DFT results

Task: estimate the DFT (r2SCAN) result for tetragonal Cs2VF4 [I4/mmm].
Answer: total magnetic moment 0.00 μB per formula unit

Q: What does r2SCAN+U give for tetragonal CrCl2 (chromium(II) chloride) [I4_1/amd]?
A: The total spin moment is 0.00 μB/formula unit.

Task: estimate the AM05 result for rhombohedral Cr2Te3 (chromium(III) telluride) [R-3].
Answer: magnetic moment 0.11 μB/formula unit

Q: What does DFT (r2SCAN) give for orthorhombic Cs2KCuSiTe4 [P2_12_12_1]?
A: The total magnetic moment is 0.00 μB per formula unit.

Q: What does SCAN give for MnFePtAl [F-43m]?
A: The total spin moment is 4.03 μB/formula unit.

Task: estimate the DFT (r2SCAN) result for monoclinic KBH4S4 [Cc].
Answer: total spin moment 0.00 μB/formula unit

Task: estimate the DFT (r2SCAN) result for tetragonal TiRhZn [P4/nmm].
Answer: net magnetic moment 0.00 μB per formula unit

Task: estimate the DFT (PBEsol) result for rhombohedral Co4NiAg3 [R-3m] (remark: another spin order may be lower).
Answer: net magnetic moment 7.51 μB/formula unit

Q: What does r2SCAN+rVV10 give for orthorhombic Y2OsC2 [Pnma]?
A: The net moment is 0.00 μB/formula unit.

Q: What does r2SCAN+rVV10 give for tetragonal CuGaI2Br2 [P-4]?
A: The total spin moment is 0.00 μB per formula unit.

Q: What does MGGAC give for cubic CrFeCoPb [F-43m] (remark: doubtful: the cells may be in different spin or electronic states, so their differences needn't come from the stated change; another spin order may be lower)?
A: The magnetic moment is 5.68 μB/formula unit.

Task: estimate the DFT (PBE) result for Ta3IrB4 [Pmmm].
Answer: total magnetic moment 0.00 μB/formula unit

Task: estimate the r2SCAN+rVV10 result for orthorhombic HfRuTaO7 [Pna2_1].
Answer: magnetic moment 0.00 μB/formula unit

Q: What does DFT (r2SCAN) give for orthorhombic RbBePO4 (rubidium beryllium phosphate) [Pna2_1]?
A: The magnetic moment per formula unit is 0.00 μB.

Task: estimate the r2SCANh result for hexagonal BaErAl3SiO3N4 [P6_3mc] (remark: 4f moments left out).
Answer: net moment per formula unit 0.00 μB

Q: What does DFT (PBEsol) give for rhombohedral BaHoCo2O6 [R3] (remark: 4f moments left out)?
A: The net magnetic moment is 3.8 μB/formula unit.

Q: What does r2SCAN+D4 give for orthorhombic Te3Cl2 (tritellurium dichloride) [C222_1]?
A: The net moment per formula unit is 0.00 μB.

Q: What does HSE06+D3 give for Ag2CdSnSeS3 [P1]?
A: The magnetic moment is 0.00 μB/formula unit.

Q: What does TM give for trigonal Eu2SiN2O2 [P-3m1] (remark: another spin order may be lower)?
A: The magnetic moment is 12.00 μB per formula unit.

Task: estimate the DFT (r2SCAN) result for Li3Ti5Al8 [P4/mmm].
Answer: total magnetic moment per formula unit 0.00 μB

Task: estimate the DFT (r2SCAN) result for tetragonal Ba3SrO3 [P4/nmm].
Answer: magnetic moment 0.02 μB per formula unit

Q: What does r2SCAN+rVV10 give for hexagonal CsK2Au3Bi2 [P6_3/mmc]?
A: The total spin moment is 0.00 μB/formula unit.

Task: estimate the DFT (r2SCAN) result for tetragonal Li3Mg13Al13As4Se8S20 [P-42m].
Answer: total magnetic moment per formula unit 0.00 μB

Q: What does rSCAN give for trigonal HfMn3Ga8 [P3m1] (remark: another spin order may be lower)?
A: The magnetic moment per formula unit is 11.19 μB.

Q: What does r2SCAN+rVV10 give for NiVTeS3 [P-1]?
A: The net magnetic moment is 1.20 μB/formula unit.

Task: estimate the r2SCAN+rVV10 result for trigonal Hg7Tl2 [P-31m].
Answer: magnetic moment 0.00 μB per formula unit

Task: estimate the B3LYP result for tetragonal Ti9Sn4O26 [I4_1/amd].
Answer: magnetic moment per formula unit 0.00 μB

Q: What does r2SCANh give for triclinic La7Cu16ZrO32 [P1] (remark: the magnetic order is undecided)?
A: The magnetic moment is 3.00 μB per formula unit.

Task: estimate the DFT (PBEsol) result for orthorhombic MnAgIn2Se2S2 [Fmm2] (remark: another spin order may be lower).
Answer: net moment per formula unit 4.24 μB

Task: estimate the DFT (LDA) result for orthorhombic Mn3Zn11 [Immm] (remark: other calculations of this phase find no net moment).
Answer: total magnetic moment 7.68 μB/formula unit

Task: estimate the DFT (r2SCAN) result for monoclinic NiBi2 [C2/m].
Answer: magnetic moment 0.00 μB/formula unit

Task: estimate the DFT (r2SCAN) result for cubic Y3Ni4In13 [Pm-3n].
Answer: net magnetic moment 0.00 μB per formula unit